DFT results

## SiO2 (space group P61)
r²SCAN, harmonic results
ratio of the frequencies just above and just below the lowest phonon gap in r2SCAN (1 for a gapless spectrum): 1.02
DFT-r2SCAN zero point energy: 105.0 meV per atom
DFT (r2SCAN) vibrational entropy at T = 298 K: 43.8 J/(mol K)
measured: SiO2 (quartz, P3121): standard entropy = 41.4 J/(mol K) (298 K, calorimetry)

## AgTa2Te4 (space group Pm)
r²SCAN+rVV10, harmonic results
ratio of the frequencies just above and just below the lowest phonon gap in r2SCAN (1 for a gapless spectrum): 1
DFT-r2SCAN zero point energy: 22.3 meV per atom
DFT (r2SCAN) vibrational entropy at T = 298 K: 295.4 J/(mol K)

## thorium lead carbide Th2PbC (space group R-3m), element: Pb
r²SCAN, harmonic results
ratio of the frequencies just above and just below the lowest phonon gap in r2SCAN (1 for a gapless spectrum): 2.25
DFT-r2SCAN zero point energy: 28.6 meV per atom
DFT (r2SCAN) vibrational entropy at T = 298 K: 165.6 J/(mol K)
Pb phonon band center from r2SCAN: 59 cm-1
mean force constant of Pb (r2SCAN): 55 N/m
1D u_rms(Pb) at 0 K (r2SCAN): 0.0419 angstrom

## Pm3Pd20P6 (space group Fm-3m)
r²SCAN, harmonic results
ratio of the frequencies just above and just below the lowest phonon gap in r2SCAN (1 for a gapless spectrum): 1.32
DFT-r2SCAN zero point energy: 27.9 meV per atom
DFT (r2SCAN) vibrational entropy at T = 298 K: 1096 J/(mol K)

## tin vanadium oxide SnVO4 (space group Cmmm), element: V
harmonic phonons (r²SCAN, with PBEsol+U's Born charges) results
ratio of the frequencies just above and just below the lowest phonon gap in r2SCAN (1 for a gapless spectrum): 1
DFT-r2SCAN zero point energy: 72.6 meV per atom
DFT (r2SCAN) vibrational entropy at T = 298 K: 99.6 J/(mol K)
harmonic heat capacity at 298 K by r2SCAN: 109.8 J/(mol K)
V phonon band center from r2SCAN: 291 cm-1
mean force constant of V (r2SCAN): 309 N/m

## Li2Rh intermetallic (space group P6/mmm)
r²SCAN, harmonic results
ratio of the frequencies just above and just below the lowest phonon gap in r2SCAN (1 for a gapless spectrum): 1
DFT-r2SCAN zero point energy: 49.6 meV per atom
DFT (r2SCAN) vibrational entropy at T = 298 K: 73.5 J/(mol K)

## wurtzite lithium fluoride (LiF)
r²SCAN, harmonic results
ratio of the frequencies just above and just below the lowest phonon gap in r2SCAN (1 for a gapless spectrum): 1.16
DFT-r2SCAN zero point energy: 66.8 meV per atom
DFT (r2SCAN) vibrational entropy at T = 298 K: 35.4 J/(mol K)
measured: LiF (cubic, Fm-3m): standard entropy = 35.9 J/(mol K) (298 K)

## Cu4SnP10 (space group R3m)
r²SCAN, harmonic results
ratio of the frequencies just above and just below the lowest phonon gap in r2SCAN (1 for a gapless spectrum): 1.04
DFT-r2SCAN zero point energy: 49.7 meV per atom
DFT (r2SCAN) vibrational entropy at T = 298 K: 384 J/(mol K)

## MoZn5 intermetallic (space group P-3m1), element: Zn
r²SCAN, harmonic results
ratio of the frequencies just above and just below the lowest phonon gap in r2SCAN (1 for a gapless spectrum): 1
DFT-r2SCAN zero point energy: 28.3 meV per atom
DFT (r2SCAN) vibrational entropy at T = 298 K: 208.8 J/(mol K)
Zn phonon band center from r2SCAN: 146 cm-1
mean force constant of Zn (r2SCAN): 91 N/m
1D u_rms(Zn) at 0 K (r2SCAN): 0.0448 angstrom

## calcite-type InBO3 (space group R-3c)
r²SCAN, harmonic results
ratio of the frequencies just above and just below the lowest phonon gap in r2SCAN (1 for a gapless spectrum): 1.07
DFT-r2SCAN zero point energy: 97.5 meV per atom
DFT (r2SCAN) vibrational entropy at T = 298 K: 76.5 J/(mol K)

## tetragonal lanthanum vanadate (LaVO4) (space group I41/amd)
r²SCAN, harmonic results
ratio of the frequencies just above and just below the lowest phonon gap in r2SCAN (1 for a gapless spectrum): 1.06
DFT-r2SCAN zero point energy: 68.4 meV per atom
DFT (r2SCAN) vibrational entropy at T = 298 K: 127.8 J/(mol K)

## barium niobium oxide Ba2Nb2O7 (space group Cmc21)
r²SCAN+rVV10, harmonic results
ratio of the frequencies just above and just below the lowest phonon gap in r2SCAN (1 for a gapless spectrum): 1.04
DFT-r2SCAN zero point energy: 60.3 meV per atom
DFT (r2SCAN) vibrational entropy at T = 298 K: 252 J/(mol K)